Calculations on RhPd₂O₄ (space group #12) with r²SCAN yield a mean Bader effective charge Q_B of Pd of 0.89 e, a mean Bader effective charge Q_B of Rh of 1.64 e and a mean Bader effective charge Q_B of O of -0.85 e.
Calculations on In₂ZnRh₂ (space group #127) with mBEEF yield a near-Fermi-level density of states (DOS, window half-width ≈ 0.4 eV) of 0.397 states/eV per atom.